Simulation summary

DFT (r2SCAN) gives Ti3SnO8 [Immm] an average Bader volume of Ti of 6.9 Å3, an average Bader volume of Sn of 9.6 Å3 and an average Bader volume of O of 12.5 Å3.

DFT (r2SCAN) gives Ag2MgInF7 [Imma] an average Bader volume of Ag of 20.0 Å3, an average Bader volume of Mg of 4.4 Å3, an average Bader volume of In of 11.2 Å3 and an average Bader volume of F of 14.1 Å3.

DFT (r2SCAN) predicts that Pd<sub>5</sub>SnAs [P4/mmm] has an average Bader volume of Pd of 16.7 Å3, an average Bader volume of Sn of 16.0 Å3 and an average Bader volume of As of 14.4 Å3.

DFT (r2SCAN) gives YHfNi<sub>10</sub> [Pmmm] an average Bader volume of Y of 14.0 Å3, an average Bader volume of Hf of 13.6 Å3 and an average Bader volume of Ni of 12.6 Å3.

DFT (r2SCAN) gives KAcTe2O8 [C2/m] an average Bader volume of K of 20.5 Å3, an average Bader volume of Ac of 21.4 Å3, an average Bader volume of Te of 9.2 Å3 and an average Bader volume of O of 15.6 Å3.

r2SCAN+U predicts that CaPuF<sub>6</sub> [R-3m] has an average Bader volume of Ca of 12.0 Å3, an average Bader volume of Pu of 16.6 Å3 and an average Bader volume of F of 18.3 Å3.

DFT (r2SCAN) gives Ti<sub>8</sub>MoAl<sub>2</sub> [C2/m] an average Bader volume of Ti of 14.2 Å3, an average Bader volume of Mo of 26.2 Å3 and an average Bader volume of Al of 22.4 Å3.

r2SCAN+rVV10 predicts that trigonal CsNaSeCl6 [#149] has an average Bader volume of Cs of 38.9 Å3, an average Bader volume of Na of 9.0 Å3, an average Bader volume of Se of 13.5 Å3 and an average Bader volume of Cl of 33.6 Å3.

r2SCAN+rVV10 predicts that Cs<sub>2</sub>MgSnBr<sub>6</sub> [Fm-3m] has an average Bader volume of Cs of 40.2 Å3, an average Bader volume of Mg of 5.9 Å3, an average Bader volume of Sn of 21.8 Å3 and an average Bader volume of Br of 39.4 Å3.

DFT (r2SCAN) predicts that Zr<sub>2</sub>Pd<sub>2</sub>Cu [P4/mbm] has an average Bader volume of Zr of 14.3 Å3, an average Bader volume of Pd of 21.7 Å3 and an average Bader volume of Cu of 18.5 Å3.

DFT (r2SCAN) gives ZnAl<sub>4</sub> [R-3m] an average Bader volume of Zn of 16.6 Å3 and an average Bader volume of Al of 15.4 Å3.

DFT (r2SCAN) predicts that KCuPdO<sub>2</sub> [Imma] has an average Bader volume of K of 20.8 Å3, an average Bader volume of Cu of 18.5 Å3, an average Bader volume of Pd of 18.6 Å3 and an average Bader volume of O of 13.0 Å3.

r2SCAN+U gives MnAl<sub>2</sub>O<sub>4</sub> [Imma] an average Bader volume of Mn of 8.7 Å3, an average Bader volume of Al of 3.6 Å3 and an average Bader volume of O of 13.3 Å3.

r2SCAN+rVV10 gives Bi [Pnma] an average Bader volume of Bi of 34.7 Å3.

DFT (r2SCAN) gives NaLi3(NH2)4 [I-4] an average Bader volume of Na of 9.9 Å3, an average Bader volume of Li of 3.2 Å3, an average Bader volume of N of 20.4 Å3 and an average Bader volume of H of 5.2 Å3.

r2SCAN+U gives Fe<sub>13</sub>O<sub>14</sub> [R-3] an average Bader volume of Fe of 8.9 Å3 and an average Bader volume of O of 11.7 Å3.

DFT (r2SCAN) predicts that Mg2Pd8Al [C2/m] has an average Bader volume of Mg of 5.4 Å3, an average Bader volume of Pd of 18.4 Å3 and an average Bader volume of Al of 7.2 Å3.

r2SCAN+rVV10 gives InSnSb [R3m] an average Bader volume of In of 26.5 Å3, an average Bader volume of Sn of 27.8 Å3 and an average Bader volume of Sb of 32.9 Å3.

r2SCAN+rVV10 gives Sr<sub>3</sub>GeP<sub>4</sub> [Pnma] an average Bader volume of Sr of 19.8 Å3, an average Bader volume of Ge of 16.6 Å3 and an average Bader volume of P of 30.8 Å3.

DFT (r2SCAN) predicts that Cr2FeC2 [Cmcm] has an average Bader volume of Cr of 8.6 Å3, an average Bader volume of Fe of 9.0 Å3 and an average Bader volume of C of 9.4 Å3.

r2SCAN+rVV10 predicts that C<sub>11</sub>H<sub>8</sub>Cl<sub>3</sub>HgN<sub>3</sub>O [P-1] has an average Bader volume of Hg of 20.6 Å3, an average Bader volume of C of 9.4 Å3, an average Bader volume of O of 17.9 Å3, an average Bader volume of N of 14.1 Å3, an average Bader volume of H of 5.8 Å3 and an average Bader volume of Cl of 29.7 Å3.

r2SCAN+U predicts that Ba10CuZn4W5O30 [P-1] has an average Bader volume of Ba of 21.1 Å3, an average Bader volume of Cu of 9.1 Å3, an average Bader volume of Zn of 8.8 Å3, an average Bader volume of W of 8.4 Å3 and an average Bader volume of O of 12.5 Å3.

DFT (r2SCAN) gives Tl2SrCaF6 [P21/c] an average Bader volume of Tl of 29.7 Å3, an average Bader volume of Sr of 16.6 Å3, an average Bader volume of Ca of 11.5 Å3 and an average Bader volume of F of 16.4 Å3.

DFT (r2SCAN) gives La<sub>2</sub>CoSi [P2<sub>1</sub>/m] an average Bader volume of La of 26.6 Å3, an average Bader volume of Co of 22.0 Å3 and an average Bader volume of Si of 26.0 Å3.